compound & space group & system & theory & remark & result \\
\hline
rhombohedral Ti4BaS8 & #166 & - & r2SCAN & - & shear modulus 27.1 GPa; elastic modulus 67.1 GPa; Poisson coefficient 0.24; density 3.10 g/cm3; hydrostatic bulk modulus 40.5 GPa; universal elastic anisotropy index 2.0 \\
zircon-type lanthanum orthovanadate & - & chromium substitutional on vanadium & r2SCAN with HSE06 band edges & - & zero-phonon energy for hole capture at a centre of charge 0 2.87 eV; Franck–Condon relaxation energy on hole trapping by the 0 charge state 1.05 eV; ⟨ħω⟩ (h⁺ capture, initial q = 0) 85 meV; lower-bound estimate of the Huang–Rhys parameter S for hole trapping in charge state 0 12.3; classical energy barrier for hole capture by multiphonon emission at charge 0 0.78 eV; vertical emission energy for radiative hole capture by the 0 state 1.81 eV \\
Ca2Pt3AgSi4 & P-4m2 & - & r2SCAN & - & reflectance at 450 nm 47 %; reflectance at 550 nm 59 %; reflectance at 633 nm 66 %; reflectance at 650 nm 67 % \\
tetragonal SnIn2CdAs4 & #121 & conduction-band electrons & HSE06 with spin–orbit coupling & - & Seebeck coefficient at 900 K and a carrier concentration of 1e+18 cm⁻³ -159 uV/K; Seebeck coefficient at 900 K and a carrier concentration of 1e+19 cm⁻³ -97 uV/K \\
K3NaTl2Cl6 & C2/m & - & r2SCAN+rVV10 shifted to the HSE06 gap & - & index of refraction at 589 nm almost perpendicular to the ab-plane 1.78; index of refraction along b at a wavelength of 589 nm 1.79; index of refraction at 7° to the a-axis for a wavelength of 589 nm 1.79 \\
monoclinic La2O2(SO4) (lanthanum oxysulphate) & #15 & - & r2SCAN & - & average on-site force constant of La 195 N/m; average on-site force constant of S 1222 N/m; average on-site force constant of O 280 N/m \\
hexagonal InV4C3 & #194 & - & r2SCAN & - & bare plasma frequency ωpl 2.50 eV; Fermi velocity vF (rms) 2.63 ×10⁵ m/s; electrical resistivity times electron MFP 22.9 ×10⁻¹⁶ Ω m²; smallest intraband plasma frequency 1.46 eV; largest principal plasma frequency 2.88 eV; product of bulk resistivity and mean free path (ρ0λ) along the optimal axis 17.7 ×10⁻¹⁶ Ω m² \\
triclinic W4S6TeSe & #1 & - & PET-OMat-S+D3(BJ) (machine-learned potential) & - & G_VRH 36.77 GPa; modulus of elasticity (Hill average) 90.41 GPa; VRH Poisson's ratio 0.230 \\
Bi4Pd6O19 & I23 & - & r2SCAN & - & formation energy per atom -0.7 eV atom⁻¹ \\
rutile tin(IV) oxide & - & tungsten substitutional on tin & DD-RSH-CAM & further charges may be stable & emission FWHM at 300 K for hole capture in charge state +1 0.68 eV \\
C12H10Ho2O16 & P-1 & - & r2SCAN+rVV10 & - & minimum H–O interatomic distance 0.97 Å; minimum H–C interatomic distance 1.09 Å; minimum C–O interatomic distance 1.24 Å; smallest carbon–carbon separation d_min 1.39 Å; minimum Ho–O interatomic distance 2.27 Å \\
tetragonal NbK2O3F & #107 & - & r2SCAN & - & average Bader charge of K 0.86 e; average Bader charge of Nb 2.84 e; average Bader charge of O -1.24 e; average Bader charge of F -0.85 e \\